According to Boltzmann transport with scattering in proportion to the density of states (r2SCAN's bands fitted to HSE06's, with spin-orbit coupling), BaAg2GeTe4 in I222 has a Seebeck coefficient α (no doping, 300 K, 1/τ ∝ DOS) of 124 μV/K, a S (n-type, 10²⁰ cm⁻³, 300 K, τ ∝ 1/DOS) of -81 μV/K and a thermoelectric power for 10²⁰ holes/cm³ at 300 K in the DOS scattering model of 45 μV/K.